First-principles data

BaTe3O8 (space group C2/c, #15) / r²SCAN / Fröhlich α (holes): 5.68 / mean energy of the longitudinal polar phonons: 55 meV
AgInSnTe4 (space group I-4, #82) / r2SCAN+rVV10 and r2SCAN / Fröhlich α (holes): 0.354 / binding energy E_pol of a hole polaron: 5.9 meV / hole polaron effective mass: 0.39 m_0 / mean energy of the longitudinal polar phonons: 17 meV
CrZr6I12 (space group R-3) / r2SCAN+rVV10 and r2SCAN / Fröhlich α (holes): 2.15 / binding energy E_pol of a hole polaron: 51 meV / mean energy of the longitudinal polar phonons: 23 meV
GaSeS (space group P1, #1) / r2SCAN+rVV10 and r2SCAN / Fröhlich α (holes): 1.59 / binding energy E_pol of a hole polaron: 51 meV / hole polaron effective mass: 2.8 m_0 / mean energy of the longitudinal polar phonons: 30 meV
Sr2H3I (space group P-3m1, #164) / r²SCAN / Fröhlich α (holes): 1.54 / binding energy E_pol of a hole polaron: 108 meV / mean energy of the longitudinal polar phonons: 71 meV
Zr(SeO3)2 (space group P21/c) / r²SCAN / Fröhlich α (holes): 5.51 / mean energy of the longitudinal polar phonons: 57 meV
Ba2CdTe3 (space group Pnma, #62) / r2SCAN+rVV10 and r2SCAN / Fröhlich α (holes): 1.76 / binding energy E_pol of a hole polaron: 31 meV / hole polaron effective mass: 0.86 m_0 / mean energy of the longitudinal polar phonons: 17 meV
Al2TeSe4 (space group I4/m) / r2SCAN+rVV10 and r2SCAN / Fröhlich α (holes): 1.38 / binding energy E_pol of a hole polaron: 38 meV / hole polaron effective mass: 1.2 m_0
BeCdSi2As4 (space group I-4, #82) / r²SCAN / Fröhlich α (holes): 0.143 / binding energy E_pol of a hole polaron: 5.9 meV / hole polaron effective mass: 0.35 m_0 / mean energy of the longitudinal polar phonons: 41 meV
MgV2O6 (magnesium metavanadate) (space group C2/c, #15) / r²SCAN / Fröhlich α (holes): 3.60 / binding energy E_pol of a hole polaron: 315 meV / mean energy of the longitudinal polar phonons: 81 meV
Mg3WO6 (space group R-3) / r²SCAN / Fröhlich α (holes): 9.47 / mean energy of the longitudinal polar phonons: 76 meV
ScSeS (space group P-1, #2) / r²SCAN / Fröhlich α (holes): 0.828 / binding energy E_pol of a hole polaron: 29 meV / hole polaron effective mass: 0.47 m_0 / mean energy of the longitudinal polar phonons: 35 meV
La3O3S (space group R-3, #148) / r²SCAN / Fröhlich α (holes): 2.51 / binding energy E_pol of a hole polaron: 129 meV / mean energy of the longitudinal polar phonons: 50 meV
Na6Pb3P4S16 (space group R3m, #160) / r²SCAN / Fröhlich α (holes): 4.00 / binding energy E_pol of a hole polaron: 100 meV